First-principles data

compound  symmetry  method  remark  result
TiTa$_3$Nb$_2$C$_3$  P3m1, #156  OFR2  -  electronic density of states near the Fermi level (within about 0.4 eV) 0.504 states/eV per atom
ZrCo$_2$Cu  P4/mmm, #123  r²SCAN  metallic, and in good metals electrons carry most of the heat  ratio of bulk to shear moduli (K/G) 1.92; longitudinal speed of sound 5.75 km/s; speed of sound (transverse waves) 3.19 km/s; Debye velocity 3.55 km/s; Debye temp. 449 K; κ$_{min}$ 1.2 W/(m·K)